Simulation summary

Compound  Space group  Method  Result
GdNi2O4  Fd-3m  r2SCAN  magnetisation 1.43 T; spin polarisation at Fermi level 100 %
orthorhombic black phosphorus  -  HSE06 with spin–orbit coupling  undoped conductivity over relaxation time (c, 300 K) 0.00069 ×10¹⁸ per Ω m s; undoped conductivity over relaxation time (c, 600 K) 0.098 ×10¹⁸ per Ω m s; undoped conductivity over relaxation time (c, 900 K) 0.70 ×10¹⁸ per Ω m s
monoclinic AcRe₂O₈Br  No. 12  r2SCAN  electrons per atom (filled shells, O 2p) 4.6; band centre from the valence band top (filled shells, O 2p) -3.07 eV; electrons per atom (filled shells, Br 4p) 5.4; band centre from the valence band top (filled shells, Br 4p) -0.26 eV
CsLi2BiBr6  R-3  HSE06  calculated band gap 4.2 eV